First-principles data

[r2SCAN+rVV10] Cs2RbAs (space group P6_3/mmc): 50 K vibrational entropy = 69.2 J/(mol K), 100 K vibrational entropy = 128.8 J/(mol K), 200 K vibrational entropy = 195.2 J/(mol K), 298 K vibrational entropy = 234.4 J/(mol K), 600 K vibrational entropy = 303.6 J/(mol K), 1000 K vibrational entropy = 354.8 J/(mol K)
[harmonic phonons (r2SCAN+U, with PBEsol+U's Born charges)] ZnMnO2 (space group I-42d): ratio of upper to lower edge of the lowest phonon band gap (r2SCAN+U, 1 if no gap) = 1.45, r2SCAN+U ZPE = 57.2 meV atom⁻¹, S_vib (298 K, r2SCAN+U) = 91.2 J/(mol K), harmonic isochoric heat capacity at 298 K from r2SCAN with a Hubbard U correction = 80.8 J/(mol K)
[r2SCAN meta-GGA] Sc3Zr3TiN8 (space group R-3m): E_above_hull = 53 meV atom⁻¹, atomization energy per atom = 6.74 eV/atom, density of states at the Fermi level = 0.12 per eV per atom, band-structure Sommerfeld coefficient γ_band = 4.2 mJ/(mol K²), crystal density = 5.23 g/cm³
[r2SCAN meta-GGA] SrPt2SbAs (space group P4/nmm): E_above_hull = 14 meV atom⁻¹, atomization energy per atom = 4.59 eV/atom, density of states at the Fermi level = 0.53 per eV per atom, band-structure Sommerfeld coefficient γ_band = 6.25 mJ/(mol K²), crystal density = 10.32 g/cm³, ΔEf with SOC = -0.851 eV/atom
[r2SCAN+rVV10] Cs4Ga2Se5 (space group P-1): isochoric heat capacity CV at T = 50 K = 154 J/(mol K), isochoric heat capacity CV at T = 100 K = 219 J/(mol K), isochoric heat capacity CV at T = 200 K = 256 J/(mol K), isochoric heat capacity CV at T = 298 K = 266 J/(mol K), isochoric heat capacity CV at T = 600 K = 272 J/(mol K), isochoric heat capacity CV at T = 1000 K = 274 J/(mol K)
[PBEsol+DMFT] Ni5Pb (space group R32): γ = 31.128 mJ/(mol K²)
[PBEsol+DMFT] NiPt (space group I4_1/amd), (001) facet, thickness t = 5.7 Å: γ = 25.24 mJ/(mol K²)
[r2SCAN meta-GGA] Sc2MgZn3 (space group P4/mmm): E_above_hull = 50 meV atom⁻¹, atomization energy per atom = 2.67 eV/atom, density of states at the Fermi level = 0.53 per eV per atom, band-structure Sommerfeld coefficient γ_band = 7.44 mJ/(mol K²), crystal density = 4.75 g/cm³
[r2SCAN meta-GGA] MoN (molybdenum mononitride) (space group Pnma): E_above_hull = 30 meV atom⁻¹, atomization energy per atom = 5.72 eV/atom, density of states at the Fermi level = 0.36 per eV per atom, band-structure Sommerfeld coefficient γ_band = 1.68 mJ/(mol K²), crystal density = 9.08 g/cm³; vs measured: MoN (hexagonal): density = 9.18 g/cm³ (theoretical density)
[PBEsol+DMFT] RuCo4Cu4 (space group I4/mmm): γ = 113.85 mJ/(mol K²)
[PET-OMat, harmonic, on a structure that the potential relaxed and DFT didn't] Cu2SiO3(SeO3) (space group P-1): upper-to-lower edge frequency ratio of the lowest phonon band gap (machine-learning potential, 1 if no gap) = 1.03, zero-point vibrational energy (ZPVE) from a machine-learning interatomic potential = 70.7 meV atom⁻¹, vibrational entropy at 298 K by a learned potential = 209 J/(mol K)
[r2SCAN+rVV10, harmonic, at constant volume] ZrSnF6 (space group P2/c), element: Sn: constant-volume heat capacity at 298 K (r2SCAN, harmonic approximation) = 171.2 J/(mol K)
[r2SCAN meta-GGA] Hf5Ge3 (space group P6_3/mcm): E_above_hull = 8 meV atom⁻¹, atomization energy per atom = 6.17 eV/atom, density of states at the Fermi level = 0.37 per eV per atom, band-structure Sommerfeld coefficient γ_band = 6.96 mJ/(mol K²), crystal density = 12.15 g/cm³, ΔEf with SOC = -0.737 eV/atom
[r2SCAN meta-GGA] Sc2RhZn3 (space group R-3m): E_above_hull = 44 meV atom⁻¹, atomization energy per atom = 3.55 eV/atom, density of states at the Fermi level = 0.70 per eV per atom, band-structure Sommerfeld coefficient γ_band = 9.84 mJ/(mol K²), crystal density = 6.63 g/cm³
[r2SCAN meta-GGA] LaTa2Ni9 (space group R-3m): E_above_hull = 104 meV atom⁻¹, atomization energy per atom = 5.35 eV/atom, density of states at the Fermi level = 0.68 per eV per atom, band-structure Sommerfeld coefficient γ_band = 19.2 mJ/(mol K²), crystal density = 10.84 g/cm³, ΔEf with SOC = -0.214 eV/atom
[r2SCAN meta-GGA] MgAg2Bi (space group P4/mmm): E_above_hull = 110 meV atom⁻¹, atomization energy per atom = 2.46 eV/atom, density of states at the Fermi level = 0.21 per eV per atom, band-structure Sommerfeld coefficient γ_band = 1.96 mJ/(mol K²), crystal density = 8.75 g/cm³, ΔEf with SOC = -0.007 eV/atom
[PBEsol+DMFT] Co2AlSi, (110) film, thickness: approx. 8 Å, indexing: ordered cell, substitution: In for outermost Al: γ = 14.784 mJ/(mol K²)
[PBEsol+DMFT] Ti4CN3 (space group P2/c): γ = 7.320 mJ/(mol K²)
[PBEsol+DMFT] V4AuAsO2 (space group P-6m2), on the lattice of Ti4AuAsO2: γ = 42.040 mJ/(mol K²)
[r2SCAN meta-GGA] Nd3Os2O10 (space group C2/m): E_above_hull = 0.0 meV atom⁻¹, density of states at the Fermi level = 0.21 per eV per atom, band-structure Sommerfeld coefficient γ_band = 7.5 mJ/(mol K²), crystal density = 8.48 g/cm³, net magnetisation without the 4f contribution = 0.00 μB per formula unit, ΔEf with SOC = -2.469 eV/atom
[r2SCAN meta-GGA] Co2Ni5Pd2 (space group C2/m): E_above_hull = 62 meV atom⁻¹, atomization energy per atom = 4.50 eV/atom, density of states at the Fermi level = 1.00 per eV per atom, band-structure Sommerfeld coefficient γ_band = 21.24 mJ/(mol K²), crystal density = 9.87 g/cm³
[r2SCAN meta-GGA] La2MnNi3Ge4 (space group P-4m2): E_above_hull = 21 meV atom⁻¹, atomization energy per atom = 4.74 eV/atom, density of states at the Fermi level = 0.51 per eV per atom, band-structure Sommerfeld coefficient γ_band = 11.9 mJ/(mol K²), crystal density = 7.50 g/cm³
[r2SCAN meta-GGA] W2CoP3 (space group C2/m): E_above_hull = 79 meV atom⁻¹, atomization energy per atom = 5.53 eV/atom, density of states at the Fermi level = 0.42 per eV per atom, band-structure Sommerfeld coefficient γ_band = 6.00 mJ/(mol K²), crystal density = 10.35 g/cm³, ΔEf with SOC = -0.380 eV/atom
[a learned potential, harmonic, on a structure that the potential relaxed and DFT didn't] ScMo2C2H (space group Imm2): upper-to-lower edge frequency ratio of the lowest phonon band gap (machine-learning potential, 1 if no gap) = 1.52, zero-point vibrational energy (ZPVE) from a machine-learning interatomic potential = 87.7 meV atom⁻¹, vibrational entropy at 298 K by a learned potential = 91.8 J/(mol K)